Calculated properties

Calculations on tetragonal Al1 Co1 V2 (space group I4/mmm, no. 139) with r²SCAN yield a V 3d partial density of states at the Fermi level per eV per V atom of 0.77, a Co 3d partial density of states at the Fermi level per eV per Co atom of 0.58 and an Al 3p partial density of states at the Fermi level per eV per Al atom of 0.22.